| Compound | Space group | Case | Theory | Remark | Result |
|---|---|---|---|---|---|
| Er2HfS5 | Pnma | Co on Hf's site | r2SCAN with HSE06 band edges | 4f levels left out | transition level above valence band (0/-1) 0.83 eV; transition level below conduction band (0/-1) 1.25 eV; transition level above valence band (-1/-2) 1.52 eV; transition level below conduction band (-1/-2) 0.55 eV |
| SnO glass (atomic ratio Sn:O = 33.3:66.7) | - | substitutional As impurity at the Sn site, site average | HSE | this method failed its lab check; a learned potential made the glass; often metastable | transition level above valence band (+1/0) 3.30 eV; transition level below conduction band (+1/0) -0.97 eV; transition level above valence band (0/-1) 2.12 eV; transition level below conduction band (0/-1) 0.21 eV; transition level above valence band (+1/-1) 2.72 eV; transition level below conduction band (+1/-1) -0.41 eV |
| ordered Ba0.25Sr0.75F2 | Pm-3m, No. 221 | H interstitial | DD-RSH-CAM | - | transition level above valence band (+1/-1) 8.43 eV; transition level below conduction band (+1/-1) 4.05 eV |
| B-type Sc2O3 | - | substitutional C impurity at the O site, on the 2a site, fractional coordinates 0, 0, 0 | HSE | further charges may be stable | transition level above valence band (-1/-2) 2.99 eV; transition level below conduction band (-1/-2) 2.24 eV |
| MoSeS | P-3m1, No. 164 | S vacancy defect | HSE | - | transition level above valence band (0/-1) 0.89 eV; transition level below conduction band (0/-1) 0.40 eV |
| Ba3In2P4 | C2/c, No. 15 | native In interstitial | r2SCAN+rVV10 with HSE06 band edges | further charges may be stable | transition level above valence band (+3/+1) 0.66 eV; transition level below conduction band (+3/+1) 1.16 eV; transition level above valence band (+1/0) 1.40 eV; transition level below conduction band (+1/0) 0.42 eV; transition level above valence band (0/-1) 1.59 eV; transition level below conduction band (0/-1) 0.23 eV |
| BaSi7P10 | P1, No. 1 | P vacancy defect, on the 1a site, fractional coordinates 0.54, 0.17, 0.91 | HSE | - | transition level above valence band (+1/0) 0.78 eV; transition level below conduction band (+1/0) 0.60 eV; transition level above valence band (0/-1) 1.13 eV; transition level below conduction band (0/-1) 0.25 eV |
| orthorhombic AgGaS2 | - | Ga vacancy defect | r2SCAN with HSE06 band edges | further charges may be stable | transition level above valence band (-2/-3) 1.75 eV; transition level below conduction band (-2/-3) 0.63 eV |
| Mg2ZnTe3 | Cc, No. 9 | substitutional F impurity at the Te site, on the 4a site, fractional coordinates 0.38, 0.08, 0.14 | r2SCAN+rVV10 with HSE06 band edges | - | transition level above valence band (+1/-1) 1.82 eV; transition level below conduction band (+1/-1) 1.11 eV |
| C14H14BrNO5 | P21, No. 4 | substitutional F impurity at the O site, on the 2a site, fractional coordinates 0.46, 0.91, 0.18 | HSE | - | transition level above valence band (+1/0) 0.35 eV; transition level below conduction band (+1/0) 2.57 eV; transition level above valence band (0/-1) 2.73 eV; transition level below conduction band (0/-1) 0.20 eV |
| beta-Si3N4 | P63/m, No. 176 | Pt interstitial | HSE | further charges may be stable | transition level above valence band (+2/+1) 0.91 eV; transition level below conduction band (+2/+1) 4.86 eV; transition level above valence band (+1/0) 1.86 eV; transition level below conduction band (+1/0) 3.91 eV; transition level above valence band (0/-2) 4.16 eV; transition level below conduction band (0/-2) 1.61 eV |
| NaPrTe2 | Fd-3m, No. 227 | substitutional Sb impurity at the Te site | r2SCAN+rVV10 with HSE06 band edges | further charges may be stable; 4f levels left out | transition level above valence band (0/-1) 0.67 eV; transition level below conduction band (0/-1) 0.95 eV |
| Cu2ZnIn2S5 | Cm, No. 8 | Cu vacancy defect, on the 2a site, fractional coordinates 0.2, 0, 0.2 | HSE | - | transition level above valence band (0/-1) 0.09 eV; transition level below conduction band (0/-1) 1.07 eV |
| Sr2TbAlSe5 | Cmc21 | interstitial H | r2SCAN+rVV10 with HSE06 band edges | 4f levels left out | transition level above valence band (+1/-1) 1.66 eV; transition level below conduction band (+1/-1) 0.80 eV |
| Bi2O2(SeO4) | Ccce | interstitial O | DD-RSH-CAM | further charges may be stable | transition level above valence band (+2/+1) 0.69 eV; transition level below conduction band (+2/+1) 3.64 eV; transition level above valence band (+1/0) 1.25 eV; transition level below conduction band (+1/0) 3.08 eV; transition level above valence band (0/-2) 2.61 eV; transition level below conduction band (0/-2) 1.73 eV |
| Zn2TaN3 | Cmc21, No. 36 | Ta antisite on the Zn site | HSE | - | transition level above valence band (0/-1) 3.43 eV; transition level below conduction band (0/-1) 0.07 eV |
| Ba3Ti2O7 | Fmm2 | interstitial O | DD-RSH-CAM | - | transition level above valence band (+1/0) 1.59 eV; transition level below conduction band (+1/0) 3.44 eV; transition level above valence band (0/-2) 3.19 eV; transition level below conduction band (0/-2) 1.84 eV |
| SrSnO3 | Imma, No. 74 | substitutional F impurity at the O site, at (0, 0.25, 0.93) on a 4e lattice site | HSE | further charges may be stable; The perfect crystal gains by a distortion that a defect or a carrier set off in another calculation, so it is probably unstable at 0 K, and these numbers are for the undistorted form | transition level above valence band (+1/0) 3.45 eV; transition level below conduction band (+1/0) 0.02 eV |
| Mg3(BO3)2 | Pnnm, No. 58 | B vacancy defect | r2SCAN with HSE06 band edges | further charges may be stable | transition level above valence band (+2/+1) 0.30 eV; transition level below conduction band (+2/+1) 6.96 eV; transition level above valence band (+1/-1) 2.51 eV; transition level below conduction band (+1/-1) 4.76 eV; transition level above valence band (-1/-2) 3.49 eV; transition level below conduction band (-1/-2) 3.78 eV |
| cubic CeO2 | - | O vacancy defect | HSE | a lower state of v_O(+1) may be missing | transition level above valence band (+2/+1) 2.85 eV; transition level below conduction band (+2/+1) 0.67 eV |
| antifluorite Na2Se | Fm-3m | interstitial Li | HSE | - | transition level above valence band (+1/0) 2.96 eV; transition level below conduction band (+1/0) 0.09 eV |
| Bi2MgO4 | C2/m | interstitial Bi | r2SCAN with HSE06 band edges | - | transition level above valence band (+3/-1) 2.51 eV; transition level below conduction band (+3/-1) 0.72 eV |
| KCu2NbSe4 | Ama2, No. 40 | Cu antisite on the Nb site | r2SCAN+rVV10 with HSE06 band edges | - | transition level above valence band (-2/-3) 2.03 eV; transition level below conduction band (-2/-3) 0.18 eV |
| Ruddlesden–Popper Ba3Sn2O7 | - | native Sn interstitial | r2SCAN with HSE06 band edges | further charges may be stable | transition level above valence band (+4/+2) 2.10 eV; transition level below conduction band (+4/+2) 1.44 eV; transition level above valence band (+2/+1) 3.47 eV; transition level below conduction band (+2/+1) 0.07 eV; transition level above valence band (+1/0) 3.52 eV; transition level below conduction band (+1/0) 0.02 eV |
| bixbyite La2O3 | - | substitutional S impurity at the O site | DD-RSH-CAM | further charges may be stable | transition level above valence band (+2/0) 2.74 eV; transition level below conduction band (+2/0) 3.48 eV; transition level above valence band (0/-1) 5.46 eV; transition level below conduction band (0/-1) 0.76 eV |
| NdCuS2 | P21/c | interstitial H | HSE | 4f levels left out | transition level above valence band (+1/-1) 1.21 eV; transition level below conduction band (+1/-1) 0.85 eV |
| RbZr2(PO4)3 | R-3c, No. 167 | O vacancy defect, 36f (0.03, 0.2, 0.9) | HSE | - | transition level above valence band (+2/0) 3.08 eV; transition level below conduction band (+2/0) 3.25 eV; transition level above valence band (0/-1) 5.65 eV; transition level below conduction band (0/-1) 0.67 eV |
| LiCuO | I4/mmm, No. 139 | substitutional Mg impurity at the Cu site | DD-RSH-CAM | - | transition level above valence band (+1/0) 2.20 eV; transition level below conduction band (+1/0) 0.89 eV |
| ThNI | P4/nmm | O on I's site | r2SCAN+rVV10 with HSE06 band edges | - | transition level above valence band (+1/-1) 1.00 eV; transition level below conduction band (+1/-1) 2.72 eV |
| Ba2GeTe2Se2 | P21/m, No. 11 | Se vacancy defect | DD-RSH-CAM | further charges may be stable | transition level above valence band (+2/0) 0.68 eV; transition level below conduction band (+2/0) 1.25 eV |
| SiNO glass (atomic ratio Si:N:O = 40:40:20) | - | Fe interstitial, site average | r²SCAN | the same calculation in HSE06 failed its lab check in oxides; a learned potential made the glass | transition level above valence band (+2/+1) 0.77 eV; transition level above valence band (+1/0) 1.75 eV; transition level above valence band (+2/0) 1.26 eV |
| ZnInGaO4 | R3m, No. 160 | substitutional Co impurity at the Zn site | DD-RSH-CAM | further charges may be stable | transition level above valence band (+1/0) 2.44 eV; transition level below conduction band (+1/0) 2.03 eV |